Crystal & Space group & Method & Remark & n_i(600 K) [cm⁻³] & n_i(900 K) [cm⁻³] \\
\hline
rhombohedral ordered CdTe₀.₂₅Se₀.₇₅ & #160 & HSE06 + spin-orbit coupling & - & 2.1e+16 & 3e+17 \\
monoclinic In₃BiS₄ & #9 & r2SCAN + spin-orbit coupling & The undoped crystal's own electrons and holes change the coefficient by 10 μV/K or more up to 10¹⁸ per cm³ at 600 K and up to 10¹⁹ at 900 K, and the second set's often at heavier doping and lower temperature too. Those values, of which some even have their sign reversed, hang on the gap, and on giving electrons and holes the same relaxation time. r2SCAN usually makes a gap too narrow. HSE06 gives these bands a gap of 1.05 eV & 2.9e+16 & 7.8e+17 \\